Simulation summary

- BaAu2In5 (space group C2/m, No. 12): r2SCAN field gradient Vzz (Ba) 7.41 ×10²¹ V/m², field gradient's asymmetry (Ba) 0.12, quadrupole coupling size (Ba) 42.3 MHz, highest NQR line (Ba) 21.2 MHz
- La2Ag2Au3 (space group Cmcm, No. 63): r2SCAN field gradient Vzz (Ag) -2.27 ×10²¹ V/m², field gradient's asymmetry (Ag) 0.81
- Y6GeSe3S2 (space group C2/m, No. 12): r2SCAN field gradient Vzz (S) 0.50 ×10²¹ V/m², field gradient's asymmetry (S) 0.06, quadrupole coupling size (S) 0.835 MHz, highest NQR line (S) 0.418 MHz
- BaCaMg2Rh (space group P4/mmm, No. 123): r2SCAN field gradient Vzz (Rh) 8.73 ×10²¹ V/m²
- WCoRuIr (space group Pmmm): r2SCAN field gradient Vzz (W) -5.55 ×10²¹ V/m²
- LaScGa3 (space group Cmcm, No. 63): r2SCAN field gradient Vzz (La) -3.83 ×10²¹ V/m², field gradient's asymmetry (La) 0.60, quadrupole coupling size (La) 19.1 MHz, highest NQR line (La) 3.93 MHz, field gradient Vzz (Sc) -2.18 ×10²¹ V/m², field gradient's asymmetry (Sc) 0.10
- delafossite AgInO2 (space group R-3m): r2SCAN field gradient Vzz (Ag) -19.5 ×10²¹ V/m², field gradient's asymmetry (Ag) 0.00, field gradient Vzz (In) 7.28 ×10²¹ V/m², field gradient's asymmetry (In) 0.00, quadrupole coupling size (In) 136 MHz, highest NQR line (In) 22.6 MHz
- cubic Laves phase LuCo2: r2SCAN field gradient Vzz (Lu) 0.00 ×10²¹ V/m², field gradient Vzz (Co) -3.24 ×10²¹ V/m², field gradient's asymmetry (Co) 0.00, quadrupole coupling size (Co) 32.9 MHz, highest NQR line (Co) 7.06 MHz
- Nb3InC (space group Cmcm, No. 63): r2SCAN field gradient Vzz (In) 14.4 ×10²¹ V/m², field gradient's asymmetry (In) 0.51, quadrupole coupling size (In) 269 MHz, highest NQR line (In) 43.9 MHz, field gradient Vzz (C) 0.61 ×10²¹ V/m², field gradient's asymmetry (C) 0.44
- Hf2CS MAX phase: r2SCAN field gradient Vzz (Hf) 3.28 ×10²¹ V/m², field gradient's asymmetry (Hf) 0.00, quadrupole coupling size (Hf) 267 MHz, highest NQR line (Hf) 57.2 MHz, field gradient Vzz (C) 0.41 ×10²¹ V/m², field gradient's asymmetry (C) 0.00
- Tl3Pu3HfTe8 (space group R-3m, No. 166): r2SCAN+rVV10 field gradient Vzz (Tl) -3.95 ×10²¹ V/m², field gradient's asymmetry (Tl) 0.46, field gradient Vzz (Hf) -3.04 ×10²¹ V/m², field gradient's asymmetry (Hf) 0.00, quadrupole coupling size (Hf) 248 MHz, highest NQR line (Hf) 53.1 MHz
- Ca5Ge2Bi (space group I4/mcm, No. 140): r2SCAN field gradient Vzz (Ge) 14.4 ×10²¹ V/m², field gradient's asymmetry (Ge) 0.13, quadrupole coupling size (Ge) 68.4 MHz, highest NQR line (Ge) 11.4 MHz, field gradient Vzz (Bi) 8.32 ×10²¹ V/m², field gradient's asymmetry (Bi) 0.00
- Fr3Rb(TeO3)2 (space group P-3m1, No. 164): r2SCAN+rVV10 field gradient Vzz (O) 10.6 ×10²¹ V/m², field gradient's asymmetry (O) 0.15, quadrupole coupling size (O) 6.56 MHz, highest NQR line (O) 1.96 MHz
- ThBr3Cl (space group C2/m, No. 12): r2SCAN+rVV10 field gradient Vzz (Th) -20.1 ×10²¹ V/m², field gradient's asymmetry (Th) 0.91, quadrupole coupling size (Th) 1510 MHz, highest NQR line (Th) 405 MHz, field gradient Vzz (Cl) 2.26 ×10²¹ V/m², field gradient's asymmetry (Cl) 0.12
- TaIrZn (space group Cmcm, No. 63): r2SCAN field gradient Vzz (Ta) 10.8 ×10²¹ V/m², quadrupole coupling size (Ta) 825 MHz, highest NQR line (Ta) 177 MHz, field gradient Vzz (Zn) 9.02 ×10²¹ V/m², field gradient's asymmetry (Zn) 0.01
- BaMgGa2Al (space group I-4m2, No. 119): r2SCAN field gradient Vzz (Al) -0.91 ×10²¹ V/m², field gradient's asymmetry (Al) 0.00, quadrupole coupling size (Al) 3.24 MHz, highest NQR line (Al) 0.971 MHz
- Sr2FeVO6 (space group P4/mmm): r2SCAN+U field gradient Vzz (Sr) -0.68 ×10²¹ V/m², field gradient's asymmetry (Sr) 0.00, quadrupole coupling size (Sr) 5.02 MHz, highest NQR line (Sr) 0.836 MHz, field gradient Vzz (Fe) 8.78 ×10²¹ V/m², field gradient's asymmetry (Fe) 0.00
- LaY2AcSe4 (space group P2/m, No. 10): r2SCAN+rVV10 field gradient Vzz (La) -3.18 ×10²¹ V/m², field gradient's asymmetry (La) 0.26, quadrupole coupling size (La) 15.8 MHz, highest NQR line (La) 3.37 MHz, field gradient Vzz (Ac) -9.36 ×10²¹ V/m², field gradient's asymmetry (Ac) 0.29
- Ba3Rh7P2 (space group R-3m, No. 166): r2SCAN field gradient Vzz (P) -1.05 ×10²¹ V/m², field gradient's asymmetry (P) 0.00
- Hf6MoZn5 (space group Cmmm, No. 65): r2SCAN field gradient Vzz (Mo) 1.65 ×10²¹ V/m², field gradient's asymmetry (Mo) 0.93, quadrupole coupling size (Mo) 0.879 MHz, highest NQR line (Mo) 0.235 MHz
- ZrIr2In7 (space group I4/mmm, No. 139): r2SCAN field gradient Vzz (Zr) -2.93 ×10²¹ V/m², field gradient's asymmetry (Zr) 0.00, quadrupole coupling size (Zr) 12.5 MHz, highest NQR line (Zr) 3.74 MHz
- AgTeO2(NO3) (space group Pbcn, No. 60): r2SCAN field gradient Vzz (Ag) -6.37 ×10²¹ V/m², field gradient's asymmetry (Ag) 0.52, field gradient Vzz (N) -1.02 ×10²¹ V/m², field gradient's asymmetry (N) 0.07, quadrupole coupling size (N) 0.506 MHz, highest NQR line (N) 0.389 MHz
- BaSr3Zn4 (space group P4/mmm, No. 123): r2SCAN field gradient Vzz (Ba) 1.15 ×10²¹ V/m², field gradient's asymmetry (Ba) 0.00, quadrupole coupling size (Ba) 6.55 MHz, highest NQR line (Ba) 3.27 MHz, field gradient Vzz (Zn) -0.85 ×10²¹ V/m², field gradient's asymmetry (Zn) 0.91
- Au4ZnGa2 (space group R-3m): r2SCAN field gradient Vzz (Ga) 1.03 ×10²¹ V/m², field gradient's asymmetry (Ga) 0.00, quadrupole coupling size (Ga) 4.27 MHz, highest NQR line (Ga) 2.14 MHz
- CuCd2F6 (space group P42/mnm, No. 136): r2SCAN+U field gradient Vzz (Cu) 30.2 ×10²¹ V/m², field gradient's asymmetry (Cu) 0.22, quadrupole coupling size (Cu) 161 MHz, highest NQR line (Cu) 80.9 MHz, field gradient Vzz (Cd) 6.88 ×10²¹ V/m², field gradient's asymmetry (Cd) 0.96
- CuCo2Cl6 (space group C2/c, No. 15): r2SCAN+U+rVV10 field gradient Vzz (Cu) -14.5 ×10²¹ V/m², field gradient's asymmetry (Cu) 0.06, quadrupole coupling size (Cu) 77.1 MHz, highest NQR line (Cu) 38.6 MHz, field gradient Vzz (Co) 2.55 ×10²¹ V/m², field gradient's asymmetry (Co) 0.21
- Tl3Bi3TiSe8 (space group R-3m): r2SCAN+rVV10 field gradient Vzz (Ti) 0.175 ×10²¹ V/m², field gradient's asymmetry (Ti) 0.00, quadrupole coupling size (Ti) 1.04 MHz, highest NQR line (Ti) 0.224 MHz
- Sr2ZrPd3Sb4 (space group P-4m2, No. 115): r2SCAN field gradient Vzz (Sr) 1.26 ×10²¹ V/m², field gradient's asymmetry (Sr) 0.58, quadrupole coupling size (Sr) 9.28 MHz, highest NQR line (Sr) 1.50 MHz, field gradient Vzz (Zr) 1.95 ×10²¹ V/m², field gradient's asymmetry (Zr) 0.00
- TmAl3 (space group Pm-3m): r2SCAN field gradient Vzz (Tm) 0.00 ×10²¹ V/m², field gradient Vzz (Al) 2.08 ×10²¹ V/m², field gradient's asymmetry (Al) 0.00, quadrupole coupling size (Al) 7.37 MHz, highest NQR line (Al) 2.21 MHz
- SrFeAuP (space group P4/nmm): r2SCAN field gradient Vzz (Sr) -6.08 ×10²¹ V/m², field gradient's asymmetry (Sr) 0.02, quadrupole coupling size (Sr) 44.9 MHz, highest NQR line (Sr) 7.48 MHz, field gradient Vzz (Fe) 0.82 ×10²¹ V/m², field gradient's asymmetry (Fe) 0.07
- LaHf2Rh2 (space group I4/mmm, No. 139): r2SCAN field gradient Vzz (La) 4.48 ×10²¹ V/m², field gradient's asymmetry (La) 0.00, quadrupole coupling size (La) 22.3 MHz, highest NQR line (La) 4.78 MHz, field gradient Vzz (Hf) 23.0 ×10²¹ V/m², field gradient's asymmetry (Hf) 0.00
- RbTlPdBr4 (space group Pmmm, No. 47): r2SCAN+rVV10 field gradient Vzz (Rb) 1.15 ×10²¹ V/m², field gradient's asymmetry (Rb) 0.12, quadrupole coupling size (Rb) 3.70 MHz, highest NQR line (Rb) 1.86 MHz, field gradient Vzz (Tl) -3.70 ×10²¹ V/m², field gradient's asymmetry (Tl) 0.60